Q: What does DFT-HSE06 give for Ca2LaNbO6 [C2/m]?
A: The mean distance from the Ca site to its 5 nearest neighbours is 2.390 Å.

Q: What does r2SCAN shifted to the HSE06 gap give for AgCr5S8 [P21/m]?
A: The calculated onset above band gap is 0.22 eV, the onset of direct absorption at 10 per μm is 1.81 eV, the direct absorption at 589 nm is 15 per μm and the efficiency of an ideal solar cell 0.5 μm thick by direct absorption is 25.7 %.

Task: estimate the r2SCAN+U result for Li11FeW7O28 [Cm].
Answer: density 5.33 g/cm³ and energy above competing phases 25 meV/atom

Task: estimate the DFT-r2SCAN result for Am2O2Se [P-3m1].
Answer: interband ε2 (3 eV) 2.2 and interband ε2 (5 eV) 5.4

Q: What does r2SCAN with HSE06 band edges give for Nb on Zr's site in reidite (ZrSiO4) [I41/a]?
A: The transition level above valence band (+1/0) is 3.35 eV, the transition level below conduction band (+1/0) is 2.63 eV and the transition level above valence band (0/-1) is 5.56 eV.

Task: estimate the DFT-r2SCAN result for Sn3SiGe4 [Amm2] (-0.5% biaxial strain in the (100) plane).
Answer: lowest optical phonon at the zone centre (negative if imaginary) 44.50 cm⁻¹

Task: estimate the DFT-PBEsol result for LaScNi4In2 [P-6m2].
Answer: calculated band gap 0.0 eV

Task: estimate the PET-OMat-S+D3(BJ) (machine-learned potential) result for Al2Ga2As3Sb [Amm2].
Answer: transverse speed of sound in a polycrystal 2.796 km/s and elastic Debye temperature 319.3 K